DFT results

With DFT-r2SCAN, we obtain for Zr₆TiSb₂ [P-62m, #189] a Zr-4d N(EF) per eV per Zr atom of 0.57, a Ti-3d N(EF) per eV per Ti atom of 0.63, a Sb-5s N(EF) per eV per Sb atom of 0.003 and a Sb-5p N(EF) per eV per Sb atom of 0.060.
With r2SCAN+rVV10, we obtain for amorphous Hf62La38 oxide (remark: a learned potential made the glass) a specific heat capacity in the harmonic approximation at 500 K of 0.332 J/g·K and a specific heat capacity in the harmonic approximation at 600 K of 0.341 J/g·K.
Calculations on Ca₃V₂O₈(100) (C2/m) on GeTe(11-20) (R3m) with r2SCAN+rVV10 yield a W_sep of 0.477 J/m2, a closest atomic contact across the interface of 1.96 Å and an interface dipole potential step ΔV of -1.10 eV.
Calculations on Np₂Pt₂In [P4/mbm, #127] with DFT-r2SCAN yield a Np-6d N(EF) per eV per Np atom of 0.59, a Np-5f N(EF) per eV per Np atom of 0.50, a Pt-5d N(EF) per eV per Pt atom of 0.18, an In-5s N(EF) per eV per In atom of 0.045 and an In-5p N(EF) per eV per In atom of 0.48.
Calculations on C26H16N8O4 [P-1] with r2SCAN+rVV10 shifted to the HSE06 gap yield a refractive index at 589 nm for light polarized at 41° to b of 1.68, a refractive index at 589 nm at 7° to the c axis of 3.11 and a refractive index at 589 nm in a direction 42° from the a axis of 3.35.
With DFT-r2SCAN, we obtain for a neutral V vacancy in Ca2V2O7 [C2/m] (V-rich) a defect formation energy (no ionic relaxation) of 17.43 eV and a total magnetic moment change ΔM of 1 Bohr magnetons.
With r2SCAN+rVV10, we obtain for Ba₃Cd₂P₄ [C2/m, #12] a thermal-conductivity-weighted median phonon mean free path at room temperature from r2SCAN BTE calculations of 26.5 nm and a four-phonon contribution to the total scattering rate of heat-carrying phonons at room temperature (BTE, r2SCAN) of 8.6 %.
With DFT-PBEsol, we obtain for V₂PdAuS₄ [P312, #149] (+1% uniaxial strain parallel to [0001]) a volume of 16 A^3/atom.
With r2SCAN+U+rVV10, we obtain for TiOCl [Pmmn, #59] (for T = 600 K) a κL of 4.8 W/m·K, a κ_lat without phonon-isotope scattering of 4.8 W/m·K, a phonon thermal conductivity for a grain size of 100 nm of 3.8 W/m·K, a thermal diffusivity of the lattice of 2.1 mm²/s, a volumetric heat capacity at constant volume of 2.29 MJ/(m³ K) and an anharmonic phonon line width in % of frequency (heat-capacity-weighted average) of 5.7.
Calculations on KAg₃Ru₂(SO₄)₆ (2-10) [P-1, #2] with DFT-r2SCAN yield an E_surf of 0.2 J/m2.
Calculations on LaPd₄As₂ [P4₂/mnm, #136] with DFT-r2SCAN yield a K0 of 136 GPa.
With DFT-r2SCAN, we obtain for BiAl(BO₃)₂ [C2, #5] a shear modulus μ of 20 GPa and a tensile modulus of 50 GPa.
Calculations on Tl₂TcBr₂Cl₄ [I4/mmm, #139] with r2SCAN+rVV10 shifted to the HSE06 gap yield a refractive index in the long-wavelength limit of 2.20, an optical dielectric constant of 4.84, an index of refraction at 589 nm of 2.32, an optical birefringence (λ → ∞) of 0.038, an optical anisotropy Δn (589 nm) of 0.064 and an Abbe number of 11.
With SevenNet-l3i5 (machine-learned potential), we obtain for ScNb₃Zr₂ [P-62m, #189] a Voigt–Reuss–Hill shear modulus of 20.21 GPa, a VRH-averaged elastic modulus E of 57.58 GPa, an elastic tensor component C11 of 150.4 GPa, an elastic tensor component C12 of 114.2 GPa, an elastic tensor component C13 of 112.6 GPa and an elastic tensor component C33 of 161.2 GPa.
Calculations on BaGdZn₃GaO₇ [P6₃mc, #186] with DFT-r2SCAN yield an elastic constant C11 of 200 GPa, an elastic constant C12 of 107 GPa, an elastic constant C13 of 91.0 GPa, an elastic constant C33 of 172 GPa and an elastic constant C44 of 38.4 GPa.
With DFT-PBEsol, we obtain for Hf₃Ti₆CN₂ [C2/m, #12] a K0 of 150 GPa.
Calculations on Zr₂FeCo [P4/mmm, #123] with r2SCAN with spin–orbit coupling yield a net spin magnetization of 0.23 T.
With DFT-PBEsol, we obtain for Al₃P₂As [I-4m2, #119] a lowest zone-center optical phonon frequency (negative if imaginary) of 101.8 cm-1, an orientationally averaged electronic relative permittivity εr,∞ of 8.738 and a directionally averaged long-wavelength refractive index of 2.956.
Calculations on C₁₄H₁₃NOS [P2₁, #4] with r2SCAN+rVV10 yield a b-axis hole effective mass of 4.1 m_e and a hole effective mass at 2° from the c axis of 18 m_e.
With DFT-r2SCAN, we obtain for Sr₂NiRh [Amm2, #38] a mean-field critical temperature of 266 K and a Weiss constant θ of 179 K.
Calculations on ScS(100) (Fm-3m) on HfB₁₂(100) (Fm-3m) with r2SCAN+rVV10 yield a W_sep of 2.33 J/m2, a closest atomic contact across the interface of 2.05 Å and a work function difference (ScS minus HfB₁₂) of -2.00 eV.
Calculations on ZrPt₂Cu [Pmmn, #59] with DFT-r2SCAN yield a K0 of 202 GPa.
Calculations on FeCrCoB amorphous alloy (atomic ratio Fe:Cr:Co:B = 71:10:5:14) with DFT-r2SCAN (remark: a learned potential made the glass) yield a density ρ of 7.39 g/cm^3.
Calculations on S on B's site in BaBiBS4 [C2/m] (in the growth that favours it most) with r2SCAN with HSE06 band edges yield a defect formation energy ΔHD,q (q = +1, EF = EV) of -0.51 eV, a defect formation energy ΔHD,q (q = 0, EF = EV) of 1.34 eV and a defect formation energy ΔHD,q (q = -1, EF = EV) of 2.29 eV.
Calculations on ordered Ba₀.₂₅Ca₀.₇₅Ge₂ [R32, #155] (-3% uniaxial strain parallel to [0001]) with DFT-PBEsol yield a ΔE vs. the undeformed cell of 5.653 meV per atom and an applied uniaxial stress (σ > 0 for tension) of -2.541 GPa.
Calculations on Mg₂AuIn [Fm-3m, #225] with DFT-HSE06 yield a theoretical bandgap of 0.0 eV.
Calculations on Zr₃Zn₃N [Fd-3m, #227] (for T = 300 K) with DFT-r2SCAN yield a force from third-order IFCs as % of that from second-order IFCs at classical thermal displacements of 15, a percentage contribution of four-phonon processes to the scattering of heat-carrying phonons of 8 and a tunnelling contribution as a percentage of thermal conductivity of 6.
Calculations on CsNa3Li12Ge4O16 [I4/m] (at 300 K) with DFT-r2SCAN yield a force from third-order IFCs as % of that from second-order IFCs at classical thermal displacements of 18, a percentage contribution of four-phonon processes to the scattering of heat-carrying phonons of 29 and a tunnelling contribution as a percentage of thermal conductivity of 44.
Calculations on AgInGa₄S₄Se₄ [P-42m, #111] with PET-OMAD-S (machine-learned potential) yield a volume of 23 A^3/atom.
Calculations on holes in RhPS₄ [P-1, #2] with r2SCAN with spin–orbit coupling (remark: The undoped crystal's own electrons and holes change the coefficient by 10 μV/K or more up to 10¹⁸ per cm³ at 900 K, and the second set's often at heavier doping and lower temperature too. Those values hang on the gap, and on giving electrons and holes the same relaxation time. r2SCAN usually makes a gap too narrow. HSE06 gives these bands a gap of 2.11 eV) yield a S (300 K, doping 1e+18 cm⁻³) of 682 μV K⁻¹, a S (300 K, doping 1e+19 cm⁻³) of 484 μV K⁻¹, a S (300 K, doping 1e+20 cm⁻³) of 289 μV K⁻¹ and a S (300 K, doping 1e+21 cm⁻³) of 114 μV K⁻¹.
With r2SCAN+rVV10, we obtain for RbTlThCl₆ [P-31c, #163] a modulus of the chlorine nuclear quadrupole coupling e²Qq/h of 6.57 MHz and a Cl NQR frequency ν_NQR (highest line) of 3.48 MHz.
With DFT-r2SCAN, we obtain for ordered Ge₀.₁₂₅Si₀.₈₇₅O₂ [P3₁21, #152] an αa (300 K) of 8.9 ppm/°C, an αb (300 K) of 8.9 ppm/°C and a c-axis CTE at room temperature of 3.2 ppm/°C.